{"compound": "defect chalcopyrite mercury gallium selenide", "system": "geometry optimized at the r²SCAN+rVV10 level", "method": "HSE06", "theoretical Eg^dir [eV]": 1.90, "expt.": "smallest direct gap 1.95 eV (thiogallate, 300 K, optical)"}
{"compound": "monoclinic CsRbSiTeSe₂", "space_group": "C2/m, no. 12", "method": "HSE06", "theoretical Eg^dir [eV]": 2.71, "theoretical band gap with SOC [eV]": 2.43, "theoretical lowest direct energy gap with spin–orbit effects [eV]": 2.56}